Simulation summary

Crystal  Space group  Case  Functional  Remark  Substitution energy [eV]
B2 PdCu  -  Rh substituting for Cu, 1 in every 16 substituted  r²SCAN  -  1.1
Sr2Pd4CuSi3  P-4m2  Sb substituting for Si (4-fold site), 1 in 12  GGA-PBEsol  -  -0.2
MgRhPdZn  No. 216  In substituting for Mg, 1 in every 8 substituted  rev-vdW-DF2  doubtful: it includes the strain energy of another functional's geometry  -0.1
Sr2SnO4  P42/ncm  Cd substituting for Sn, 1 in 4  r²SCAN  -  5.6
In4Se3S  -  Cl substituting for Se (site 3 of 3) in a sheet, 1 in 12  MACE-MPA-0 (machine-learned potential)  -  -0.5
HgO  No. 154  Ge substituting for Hg, 1 in every 12 substituted  r2SCAN+rVV10  doubtful  -1.9
Hf3Zr2S9Se  No. 156  Cl substituting for S (site 7 of 9), 1 in every 27 substituted  HSE06+D3(BJ)  doubtful: it includes the strain energy of another functional's geometry  0.3
Ti2Ag  No. 139  Na substituting for Ag, 1 in every 9 substituted  PET-OMat-S (machine-learned potential)  -  1.6